Calculated properties

compound & symmetry & system & method & remark & result \\
\hline
SrPtGeO5 & C2/c & - & DFT-r2SCAN & - & first-order pressure coefficient of the electronic gap 11.1 meV/GPa; theoretical bandgap volume deformation potential αV -1.28 eV; theoretical logarithmic volume derivative of the minimum direct bandgap -1.64 eV; bulk modulus −V(∂P/∂V) 115 GPa \\
C4H16N2O10 & P-1 & - & r2SCAN+rVV10 & - & electron effective mass at 9° from [01−1] 1.9 m₀; electron effective mass at 15° from [1−1−1] 4.2 m₀; electron effective mass at 19° from the a axis 7.8 m₀ \\
ordered CdGe0.5Si0.5P2 & I-4 & P vacancy & DFT-HSE06 & further charges may be stable & transition level ε(2-/-) measured from the VBM 2.01 eV; transition level ε(2-/-) measured down from the CBM 0.07 eV \\
C10H8CdCl2I2N2 & P21/c & - & r2SCAN+rVV10 & - & modulus of rigidity 3.6 GPa; modulus of elasticity in tension 9.6 GPa; ν 0.35; D_calc 2.66 g/cc; bulk modulus −V(∂P/∂V) 8.9 GPa; elastic anisotropy (universal index) 13 \\
Y17Bi6ScO36 & P1 & - & r2SCANh & - & theoretical E_gap 3.75 eV \\
ZnCuPdY & R3m & - & DFT-r2SCAN & - & interband ε2 at 0.5 eV 65; interband ε2 at 0.75 eV 35; interband ε2 at 1 eV 22; interband ε2 at 1.25 eV 15; interband ε2 at 1.5 eV 12; interband ε2 at 2 eV 9.2 \\
Mn2FeSbO6 & P21/c & - & r2SCAN+U & without LO-TO splitting & highest-frequency Γ mode without LO–TO splitting 709 1/cm \\
Ta2CrSe6 & C2/m & - & DFT-HSE06 & - & theoretical E_gap 0.00 eV \\